First-principles data

We ran HSE06 on Ge6Se2Te3S (C2) (on the lattice of Sn6Se2Te3S) and found that its calculated smallest direct gap is 0.924 eV. When Hg<sub>2</sub>Cd<sub>3</sub>S<sub>4</sub>Se (I-4m2) is calculated with HSE06, the calculated smallest direct gap is 1.038 eV. When Zn<sub>3</sub>Hg<sub>3</sub>Se<sub>4</sub>Te<sub>2</sub> (Cm) (pressure: 1.5 GPa) is calculated with r2SCAN+D3(BJ), the calculated smallest direct gap is 0.395 eV. We ran HSE06 on In<sub>3</sub>Sc<sub>5</sub>N<sub>8</sub> (Immm) and found that its calculated smallest direct gap is 2.010 eV. We ran M05 on AlInPAs (Pmm2) (-0.75% uniaxial strain parallel to [001]) and found that its calculated smallest direct gap is 2.490 eV. We ran r2SCANh on ZrGeO<sub>4</sub> (I4<sub>1</sub>/a) (+4.5% [100]/[001] shear strain) and found that its calculated smallest direct gap is 5.643 eV. We ran rev-vdW-DF2 on Zn<sub>4</sub>MgS<sub>3</sub>Te<sub>2</sub> (R3m) and found that its calculated smallest direct gap is 0.252 eV. We ran M05-2X on SnGeSi<sub>4</sub> (Imm2) (pressure: 1 GPa) and found that its calculated smallest direct gap is 2.659 eV.